| Compound | Space group | Functional | Result |
|---|---|---|---|
| V2Se | P4/nmm | PBEsol+DMFT | γ 7.614 mJ/(mol K²) |
| AgCoLa$_3$ | Pnma, #62 | r²SCAN | energy above hull (E$_{hull}$) 0.0 meV atom⁻¹; atomisation energy per atom 4.02 eV/atom; total density of states (TDOS) at E$_F$ 0.79 per eV per atom; bare electronic specific heat coefficient γ 9.35 mJ/(mol K²); theoretical density 6.83 g/cc |
| ordered GaAs$_{0.5}$Sb$_{0.5}$ | P3m1, #156 | PBEsol | entropy S at T = 298.15 K 72.84 J/(mol K) |
| α-FeSi$_2$ | - | PBEsol+DMFT | γ 2.472 mJ/(mol K²) |
| CaLa2CoBi | P4/mmm | r²SCAN+rVV10 | energy above hull (E$_{hull}$) 87 meV atom⁻¹; atomisation energy per atom 4.14 eV/atom; total density of states (TDOS) at E$_F$ 0.46 per eV per atom; bare electronic specific heat coefficient γ 5.45 mJ/(mol K²); theoretical density 6.79 g/cc; SOC-corrected formation energy -0.482 eV/atom |
| CuNi$_2$Ca$_2$ | Immm, #71 | r²SCAN | energy above hull (E$_{hull}$) 12 meV atom⁻¹; atomisation energy per atom 3.58 eV/atom; total density of states (TDOS) at E$_F$ 0.45 per eV per atom; bare electronic specific heat coefficient γ 5.35 mJ/(mol K²); theoretical density 4.76 g/cc |
| NbRuO$_4$ | I4$_1$md, #109 | r²SCAN | energy above hull (E$_{hull}$) 18 meV atom⁻¹; atomisation energy per atom 6.13 eV/atom; total density of states (TDOS) at E$_F$ 0.11 per eV per atom; bare electronic specific heat coefficient γ 1.56 mJ/(mol K²); theoretical density 6.39 g/cc |
| Na3RhCl6 | P-31c | r²SCAN | molar heat capacity at constant volume at 50 K 71 J/(mol K); molar heat capacity at constant volume at 100 K 154 J/(mol K); molar heat capacity at constant volume at 200 K 216 J/(mol K); molar heat capacity at constant volume at 298 K 233 J/(mol K); molar heat capacity at constant volume at 600 K 245 J/(mol K); molar heat capacity at constant volume at 1000 K 248 J/(mol K) |
| La3Pd2Cu | P21/m | r²SCAN | energy above hull (E$_{hull}$) 8 meV atom⁻¹; atomisation energy per atom 4.59 eV/atom; total density of states (TDOS) at E$_F$ 0.76 per eV per atom; bare electronic specific heat coefficient γ 10.74 mJ/(mol K²); theoretical density 7.53 g/cc |
| V$_4$P$_2$N | Pbam, #55 | r²SCAN | energy above hull (E$_{hull}$) 58 meV atom⁻¹; atomisation energy per atom 5.31 eV/atom; total density of states (TDOS) at E$_F$ 0.62 per eV per atom; bare electronic specific heat coefficient γ 10.22 mJ/(mol K²); theoretical density 5.63 g/cc |
| PdGd$_2$BaO$_5$ | P4/mbm, #127 | r²SCAN | phonon entropy at 50 K 20.7 J/(mol K); phonon entropy at 100 K 72.0 J/(mol K); phonon entropy at 200 K 164.7 J/(mol K); phonon entropy at 298 K 235.8 J/(mol K); phonon entropy at 600 K 378.0 J/(mol K); phonon entropy at 1000 K 488.7 J/(mol K) |
| NdCu3Ru4O12 | Im-3 | r²SCAN | energy above hull (E$_{hull}$) 14 meV atom⁻¹; total density of states (TDOS) at E$_F$ 0.37 per eV per atom; bare electronic specific heat coefficient γ 17.4 mJ/(mol K²); theoretical density 7.46 g/cc; μ$_{net}$ without 4f moments 4 μB per formula unit |
| Ba3SrRu2O9 | P-3m1 | r²SCAN | phonon entropy at 50 K 39 J/(mol K); phonon entropy at 100 K 122 J/(mol K); phonon entropy at 200 K 268 J/(mol K); phonon entropy at 298 K 382 J/(mol K); phonon entropy at 600 K 616 J/(mol K); phonon entropy at 1000 K 801 J/(mol K) |
| Li4Al3Ge3O12Br | P-43n | r²SCAN | molar heat capacity at constant volume at 50 K 60 J/(mol K); molar heat capacity at constant volume at 100 K 156 J/(mol K); molar heat capacity at constant volume at 200 K 308 J/(mol K); molar heat capacity at constant volume at 298 K 400 J/(mol K); molar heat capacity at constant volume at 600 K 515 J/(mol K); molar heat capacity at constant volume at 1000 K 550 J/(mol K) |
| Pt$_5$Pd$_5$Ba$_2$ | Pmmm, #47 | r²SCAN | energy above hull (E$_{hull}$) 1 meV atom⁻¹; atomisation energy per atom 4.93 eV/atom; total density of states (TDOS) at E$_F$ 0.66 per eV per atom; bare electronic specific heat coefficient γ 18.6 mJ/(mol K²); theoretical density 12.85 g/cc; SOC-corrected formation energy -0.496 eV/atom |
| Cr2VS4 | Cm | r²SCAN | molar heat capacity at constant volume at 50 K 19.6 J/(mol K); molar heat capacity at constant volume at 100 K 72.1 J/(mol K); molar heat capacity at constant volume at 200 K 133.0 J/(mol K); molar heat capacity at constant volume at 298 K 153.3 J/(mol K); molar heat capacity at constant volume at 600 K 168.7 J/(mol K); molar heat capacity at constant volume at 1000 K 172.2 J/(mol K) |